Computed values

C$_{10}$H$_{13}$Cl$_3$S$_2$Se in P-1 was studied in r2SCAN+rVV10, where its distance to the next valence band equals 0.26 eV.
Within HSE06+D3, SrCaSn in Pnma is found to have a calculated least direct gap of 0.55 eV, a calculated band gap with spin-orbit coupling of 0.51 eV, a density of 4.14 g/cm³ and an energy above competing phases of -35 meV/atom.
Within r2SCAN+U+rVV10, CsPuVI$_6$ in P312 is found to have a volume of 48.1 Å³ per atom.
Na$_4$CePu$_3$S$_8$ in R-3m was studied in r²SCAN, where its magnetisation equals 0.48 T.
Within HSE06, interstitial Cl at the Ti(0001)/4H-SiC(0001) interface (3.05×10¹⁴ cm⁻²) (remark: the contact is strongly strained; a lone dopant may differ; an idealized interface; the same calculation in r2SCAN failed its lab check on Si and Ge) is found to have a segregation energy (from the interior of 4H-SiC) of -10.16 eV, a segregation energy (from the interior of Ti) of -0.25 eV and a partition energy (inside Ti less inside 4H-SiC) of -9.91 eV.
Zr$_5$B$_6$ in Cmmm was studied in r²SCAN, where its mean Bader basin volume (Zr) equals 14.1 Å³ and its mean Bader basin volume (B) equals 11.5 Å³.
Within r²SCAN, Sc on Zr's site next to Sc on Zr's site in monoclinic ZrO2 in P21/c is found to have a metastable transition level above valence band (0/-1) of 0.66 eV and a metastable transition level above valence band (-1/-2) of 0.31 eV.
ZnAsP in P3m1 was studied in LDA, where its volume equals 16.8 Å³ per atom.
CaAg4Al6 in P-6m2 was studied in r²SCAN, where its bulk modulus equals 85 GPa.
a Sc$_8$Se(10-10) slab in P-62m (Sc-terminated, with Sc and Sc beneath and, on the other side, Sc$_2$Se-terminated, with Sc beneath) was studied in r²SCAN, where its mean surface energy equals 1.22 J/m² and its mean tensile surface stress averaged over directions equals 0.8 N/m.
Within r2SCAN with HSE06 band edges, Ce on the Ca site in CaAlO(BO$_3$) in Ccc2 (under the most favorable growth conditions for the defect) (remark: further charges may be stable) is found to have a formation energy with Fermi level in mid gap of -0.65 eV.
MoPdPt in Cmmm was studied in PBEsol, where its volume equals 14.8 Å³ per atom.
Within PET-MAD-S 1.6 (machine-learned potential), TiNb$_2$Mo$_5$ in I4/mmm is found to have an elastic constant C44 of 54.42 GPa and a Poisson's ratio (Hill average) of 0.323.
Within HSE06, antisite S on the Zn sublattice in zinc-blende ZnS in F-43m is found to have a zero phonon line (hole capture at charge -1) of 2.09 eV, a relaxation energy (hole capture at charge -1) of 1.32 eV, a mean phonon energy (hole capture at charge -1) of 12 meV, a lower bound on the Huang Rhys factor (hole capture at charge -1) of 105.8, a classical barrier to nonradiative capture (hole capture at charge -1) of 0.11 eV and an emission peak if radiative (hole capture at charge -1) of 0.77 eV.
Within r²SCAN, MoSiGe in P3$_2$12 ((0001) in-plane biaxial strain of +0.75%) (remark: doubtful: the gap is so narrow that the bands may be crossed or inverted) is found to have a calculated smallest direct gap of 0.486 eV.
Within r²SCAN, a Cu$_3$Nb$_2$O$_8$(112) slab in P-1 (O-terminated, with O beneath) is found to have a moment within spheres of topmost atoms (Cu) of 0.63 μB.
ordered Ba$_2$CN$_2$BrI$_{0.5}$Cl$_{0.5}$ in P1 was studied in HSE06, where its mean electron effective mass equals 0.45 electron masses.
Within HSE06, CaInAuAl in Cmc2$_1$ (remark: doubtful: it includes the strain energy of another functional's geometry) is found to have a formation energy of -0.58 eV per atom.
Within r2SCAN+D3(BJ), VW$_3$S$_4$Se$_4$ in Imm2 is found to have a volume of 19.1 Å³ per atom.
C$_{18}$H$_{20}$N$_2$ in P2$_1$/c was studied in r2SCAN+rVV10, where its electron density of states mass equals 5.6 m_e, its effective density of conduction states at 300 K equals 3.3e+20 per cm³, its distance to the next conduction band equals 0.00 eV, its hole mass equals 4.7 m_e, its hole density of states mass equals 6.0 m_e and its effective density of valence states at 300 K equals 3.7e+20 per cm³.
HfGe(BO$_3$)$_2$ in R-3 was studied in r²SCAN, where its formation energy equals -2.56 eV per atom.
RbMn$_4$O$_8$ in P2/m was studied in r²SCAN, where its shear modulus equals 59 GPa and its Young's modulus equals 156 GPa.
C$_4$H$_8$Cl$_2$GeO$_2$ in C2/c was studied in r2SCAN+rVV10 and r2SCAN, where its strongest infrared line equals 840 cm-1, its strongest infrared line's intensity equals 389 km/mol, its total infrared intensity equals 2014 km/mol and its highest polar longitudinal frequency equals 3120 cm-1.
Within PET-OMat-S (machine-learned potential), LiRh2Ga in Fm-3m (on the lattice of LiRh2Al) is found to have a lowest optical phonon at the zone centre (negative if imaginary) of 162.6 cm⁻¹.